Computed values

compound & symmetry & system & functional & remark & result \\
\hline
Hg$_{2}$Zn$_{3}$STe$_{4}$ & R3m, rhombohedral & - & PET-MAD-S 1.6 (machine-learned potential) & - & E$_{f}$ -0.44 eV per atom \\
Cu$_{2}$SiTe$_{3}$ & Cc, monoclinic & - & r2SCAN+rVV10 and r2SCAN & - & Fröhlich α (electrons) 0.064; binding energy of the electron polaron 1.9 meV; conduction-band polaron mass 0.29 m₀; Fröhlich coupling constant α for holes 0.066; binding energy E$_{pol}$ of a hole polaron 2.0 meV; mean LO phonon frequency ω$_{LO}$ 29 meV \\
BaCoS$_{2}$ (001) surface & P-1, triclinic & terminated by BaCoS$_{2}$ over BaCoS$_{2}$, pattern: 1 of 2 that end so & r2SCAN & - & outward shift δz of outer Ba atoms with respect to mid-slab -0.08 angstrom; outward shift δz of outer Co atoms with respect to mid-slab -0.24 angstrom \\
ErCo3Si2 & Imma, no. 74 & - & r2SCAN & - & elastic constant C$_{44}$ 137 GPa; elastic constant C$_{55}$ 117 GPa; elastic constant C$_{66}$ 118 GPa \\
Hf3NbS8 & P-3m1 & Br substituting for S (site 3 of 4), 1 in 24 & vdW-DF3-opt2 & doubtful: it includes the strain energy of another functional's geometry & energy of substitution 0.20 eV \\
Mg$_{3}$RhAg$_{2}$ & P4/mmm, tetragonal & - & r2SCAN & - & elastic constant C$_{11}$ 131 GPa; elastic constant C$_{12}$ 60.6 GPa; elastic constant C$_{13}$ 68.2 GPa; elastic constant C$_{33}$ 97.3 GPa; elastic constant C$_{44}$ 59.3 GPa; elastic constant C$_{66}$ 55.3 GPa \\
Ti$_{2}$BiAs & P6$_{3}$/mmc, hexagonal & - & r2SCAN & - & unscreened intraband plasma energy 2.16 eV; energy of the lowest plasmon mode 17.92 eV; percentage of solar radiation absorbed by an opaque slab 47 %; T$_{vis}$ of a 10 nm film 22 %; hyperbolic window width 0.00 eV; average interband ε₂ between 800 and 2500 nm 34 \\
KNaSr$_{2}$Cl$_{6}$ & R3, rhombohedral & +2.25% [11-20] uniaxial strain & HSEsol & - & computed lowest direct bandgap 6.462 eV \\
ZnFeO$_{2}$ & Cm, monoclinic & - & r2SCAN+U & - & E$_{f}$ -1.53 eV per atom \\
As$_{2}$Se$_{3}$ & P-1, triclinic & - & HSE06 + spin-orbit coupling & - & Seebeck coefficient S of the undoped material at 900 K -149 μV/K \\
La2Ru3PtGe4 & P-4m2 & - & r2SCAN & - & compression modulus 126 GPa \\
amorphous N29H27C23Si21 at 2.923 g/cm³ & - & - & r2SCAN & a learned potential made the glass & DC dielectric constant 7.944 \\
KNp$_{2}$Cl$_{8}$ & P-1, triclinic & - & r2SCAN+U & - & J$_{s}$ 0.28 T; Fermi-level spin polarization 100 % \\
glassy As$_{0.5}$Se$_{0.36}$Sb$_{0.14}$ & - & - & r2SCAN with HSE06's shift & a learned potential made the glass & n (λ = 1550 nm) 3.479 \\
Ba$_{2}$Ag$_{4}$Ga$_{3}$Al & C222, orthorhombic & V$_{Ag}^{0}$ center (site 1 of 3), vs. pure elements, 30 atoms/cell & PBEsol & - & energy of formation 0.82 eV \\
Cs$_{2}$CdSnBr$_{6}$ & Fm-3m, cubic & - & r2SCAN+rVV10 shifted to the HSE06 gap & - & linear absorption coefficient (direct transitions, 589 nm) 0.00 per μm; ideal solar cell efficiency η (thickness L = 0.5 μm, direct absorption) 5.4 % \\
YCoTeO6 & P-31c & at 300 K & r2SCAN+U & - & median phonon MFP for thermal transport 50 nm; median velocity of the phonons responsible for heat conduction 3.4 km/s; median relaxation time τ of the heat carriers 14 ps \\
Bi$_{3}$GaS$_{6}$ & Cmc2$_{1}$, orthorhombic & - & r2SCAN+rVV10 & - & root-mean-square displacement of Bi along one axis at 298 K 0.129 angstrom; root-mean-square displacement of Ga along one axis at 298 K 0.105 angstrom; root-mean-square displacement of S along one axis at 298 K 0.106 angstrom \\
AuSn$_{4}$Sb (001) surface & C2/c, monoclinic & t$_{film}$ = 5.9 Å & HSE06 & - & density of electronic states g(E) within roughly 0.2 eV on either side of the Fermi level 0.311 states/eV per atom \\
CaAuGa & Pnma, orthorhombic & - & r2SCAN & - & ρ 8.01 g/cm3; energy relative to the most stable decomposition products 7 meV atom⁻¹; cohesion energy 3.55 eV per atom; N(E$_{F}$) 0.41 per eV per atom \\
Ni2Sc3B2N3 & I4/mmm & - & r2SCAN & - & elastic constant C$_{11}$ 331 GPa; elastic constant C$_{12}$ 160 GPa; elastic constant C$_{13}$ 120 GPa; elastic constant C$_{33}$ 487 GPa; elastic constant C$_{44}$ 116 GPa; elastic constant C$_{66}$ 161 GPa \\
RbY(NH$_{2}$)$_{4}$ & C2/c, monoclinic & - & r2SCAN & - & electron effective mass along b 0.47 m₀; effective mass m$_{n}$* for electrons 2° away from the a axis 0.49 m₀; conduction-band effective mass at 2° from the normal to the (001) plane 0.52 m₀ \\
Hg3SiO2F6 & P-3m1 & - & r2SCAN+rVV10 & - & n(Hg 5d) per atom summed over filled states 9.8; occupied Hg 5d band centre relative to the VBM -4.25 eV; n(Si 3p) per atom summed over filled states 0.6; occupied Si 3p band centre relative to the VBM -4.78 eV; n(O 2p) per atom summed over filled states 5.1; occupied O 2p band centre relative to the VBM -2.44 eV \\
RuZnSn$_{4}$ & I4/mcm, tetragonal & - & r2SCAN & - & n(Sn 5p) per atom summed over filled states 2.6; centre of gravity of the occupied Sn 5p states with respect to the Fermi energy -4.16 eV \\
Bi$_{25}$GaO$_{39}$ & P1, triclinic & - & r2SCAN & - & elastic constant C$_{44}$ 31.3 GPa; elastic constant C$_{55}$ 38.8 GPa; elastic constant C$_{66}$ 38.8 GPa; elastic constant C$_{14}$ 2.2 GPa; elastic constant C$_{15}$ 1.2 GPa; elastic constant C$_{16}$ 0.2 GPa \\
Lu$_{3}$RhS$_{6}$ & Fdd2, orthorhombic & - & r2SCAN+rVV10 & - & computed smallest direct gap 1.78 eV \\
manganotantalite (MnTa$_{2}$O$_{6}$) & - & - & r2SCAN+U & - & Δa/a (%) per 1% ΔV/V 0.31; relative change in lattice constant b (%) for a volume expansion of 1% 0.44; Δc/c$_{0}$ in percent at a ΔV/V$_{0}$ of 1% 0.25 \\
BiAsTeSe$_{2}$ & R3m, rhombohedral & - & r2SCAN+rVV10 & - & ρ 6.81 g/cm3; energy relative to the most stable decomposition products 10 meV atom⁻¹; cohesion energy 2.94 eV per atom \\
Li$_{3}$ScBr$_{6}$ & C2, monoclinic & - & r2SCAN+rVV10 & - & average electron effective mass 4.20 m₀ \\
SrMgAgGa2 & Imm2 & - & r2SCAN & - & modulus of rigidity 28.7 GPa; modulus of elasticity 72.9 GPa; Poisson's ratio ν 0.27; ρ 5.31 g/cm3; incompressibility K 53.4 GPa; universal elastic anisotropy (A$_{U}$) 0.24 \\
largely disordered Cd/a-ZrO$_{2}$ interface, interfacial oxygen 2 nm⁻² & - & - & r2SCAN with HSE06 band edges & a learned potential made the glass; doubtful & p-type barrier height 3.446 eV \\
Rb$_{3}$TlV$_{2}$Cl$_{9}$ & C2/m, monoclinic & - & r2SCAN+U+rVV10 shifted to the HSE06 gap & - & computed absorption onset energy minus bandgap 0.02 eV; photon energy hν at the 10 per micron onset of direct absorption 0.61 eV; linear absorption coefficient (direct transitions, 589 nm) 0.16 per μm \\